Compound & Space group & Theory & Reflectance (λ = 450 nm) [%] & Reflectance (λ = 550 nm) [%] & Reflectance (λ = 633 nm) [%] & Reflectance (λ = 650 nm) [%] \\
\hline
LaYAgAu & Amm2 & r2SCAN meta-GGA & 41 & 56 & 63 & 64 \\